* BaIInO<sub>6</sub> (No. 149): HSE06 calculated band gap 4.12 eV
* Li<sub>3</sub>MnO<sub>6</sub>Ru (No. 5): r²SCAN+U site moments (Mn) 2.60 μB, site moments (Ru) -1.56 μB
* FeLiO<sub>8</sub>W<sub>2</sub> (No. 15): r²SCAN+U mean spins with what they induce (Fe) 5 μB
* Ni<sub>6</sub>Pt<sub>5</sub>Ru (No. 47): r2SCAN volume 13.1 Å³/atom
* beta-chromium phosphate: HSE06 calculated least direct gap 4.39 eV
* Mg<sub>4</sub>N<sub>4</sub>Ti (No. 2): r2SCAN mean phonon frequency (Mg) 314 cm-1, mean phonon frequency (Ti) 365 cm-1, mean phonon frequency (N) 499 cm-1
* Fd-3m MgAl2O4(100) on Pm-3m BaSnO3(100): r²SCAN+rVV10 shortest distance across 1.90 Å
* terbium dodecaboride (No. 225): r2SCAN colour CIELAB (L*) 64, colour CIELAB (a*) -2, colour CIELAB (b*) -5, colour CIELAB (C*) 5
* Nb<sub>2</sub>NiRh<sub>2</sub> (No. 12): r2SCAN formation energy -0.34 eV/atom
* cubic BaSnO<sub>3</sub>(100)/tetragonal AuBr(001) interface: r²SCAN+rVV10 with HSE06 band edges valence offset (film less substrate) -0.357 eV, conduction offset (film less substrate) -0.276 eV
* SrZn2Al4 (Cmmm): r2SCAN colour CIELAB (L*) 87, colour CIELAB (a*) 0.00, colour CIELAB (b*) -1, colour CIELAB (C*) 1
* magnesium niobate (No. 14): r2SCAN field gradient Vzz (Mg) -1.78 ×10²¹ V/m², field gradient's asymmetry (Mg) 0.80, quadrupole coupling size (Mg) 8.55 MHz, highest NQR line (Mg) 2.34 MHz, field gradient Vzz (Nb) -7.96 ×10²¹ V/m², field gradient's asymmetry (Nb) 0.80
* Ag<sub>2</sub>Cl<sub>6</sub>LiZn (No. 1): r2SCAN absorption of a small sphere in water (400 to 700 nm) 7.4 μm²/μm³, absorption of a small sphere in water (700 to 1350 nm) 5.4 μm²/μm³
* AlBCu<sub>2</sub>Se<sub>4</sub> (No. 82): r2SCAN density 5.20 g/cm³, energy above competing phases 35 meV/atom, cohesive energy 3.92 eV/atom
* strontium metaborate (No. 66), on the lattice of CaB2O4: SCAN hole mass (harmonic mean over directions) 1.374 m_e, median energy of the optical transitions 14.82 eV
* Y2C (P-3m1): r²SCAN+rVV10 (remark: metallic, and in good metals electrons carry most of the heat) bulk over shear modulus 2.47, longitudinal sound speed 4.62 km/s, transverse sound speed 2.37 km/s, mean sound speed 2.65 km/s, Debye temperature 277 K, minimum lattice thermal conductivity 0.64 W/(m K)
* Ge<sub>2</sub>OSr<sub>2</sub>Y<sub>2</sub> (No. 139): r2SCAN formation energy -1.57 eV/atom
* Al<sub>8</sub>C<sub>3</sub>N<sub>4</sub> (No. 166): r2SCAN mean on site force constant (Al) 287 N/m, mean on site force constant (C) 343 N/m, mean on site force constant (N) 286 N/m
* half-Heusler HfRhSb (No. 216): HSE06+SOC undoped Seebeck coefficient with scattering by density of states (900 K) 606 μV/K
* AgCuHgSnTe4 (I-4): HSE06 calculated least direct gap 0.29 eV, calculated band gap with spin-orbit coupling 0.00 eV
* BaAu2Sb2 (P4/nmm): r²SCAN+rVV10 interband ε2 (3 eV) 13, interband ε2 (5 eV) 7.4
* BaO<sub>8</sub>Se<sub>2</sub>Sr (No. 164): HSE06 calculated smallest direct gap 6.019 eV
* AlGaHf<sub>2</sub>In<sub>2</sub>Ti<sub>2</sub> (No. 25), 1 + 1 superlattice: r2SCAN density 8.698 g/cm³, mean distance to the nearest neighbour 2.861 Å, lattice constant a 2.969 Å, lattice constant b 5.957 Å, lattice constant c 8.410 Å, mean distance from Al to its 12 nearest neighbours 2.892 Å
* Au<sub>6</sub>Mg<sub>2</sub>Zn (No. 136): r2SCAN mean Bader basin volume (Mg) 5.4 Å³, mean Bader basin volume (Au) 21.6 Å³, mean Bader basin volume (Zn) 11.8 Å³
* pyrite-type ruthenium disulfide (No. 205), Br dopant on a S site: r²SCAN with HSE06 band edges (remark: further charges may be stable) transition level above valence band (+1/0) 1.57 eV, transition level below conduction band (+1/0) 0.17 eV
* orthorhombic ScAlN<sub>2</sub>(100) [wurtzite (11-20)] on top of orthorhombic Ta<sub>3</sub>N<sub>5</sub>(001): r²SCAN+rVV10 work of separation 2.49 J/m², shortest distance across 1.92 Å, interface dipole -0.989 eV
* InZnZr<sub>3</sub> (No. 11): r2SCAN shear modulus 31.2 GPa, Young's modulus 85.1 GPa, Poisson ratio 0.36, density 7.19 g/cm³, hydrostatic bulk modulus 105 GPa, universal anisotropy index 3.6
* AgF<sub>5</sub>Ge (No. 15): r2SCAN nearest neighbours (Ge–F) 1.76 Å, nearest neighbours (Ag–F) 2.38 Å
* NbSe (P21/m): r²SCAN+rVV10 volume 21.3 Å³/atom
* AcINa<sub>2</sub>O<sub>6</sub> (No. 14): r2SCAN electron density of states mass 0.61 m_e, effective density of conduction states at 300 K 1.2e+19 per cm³, distance to the next conduction band 0.00 eV, hole mass 3.3 m_e, hole density of states mass 7.1 m_e, effective density of valence states at 300 K 4.8e+20 per cm³
* NaSr5GeSe5 (Cm), neutral Se vacancy: r2SCAN change of the net moment by a vacancy 0.00 μB
* NaS<sub>3</sub>Sc<sub>2</sub> (No. 194): r2SCAN formation energy -2.04 eV/atom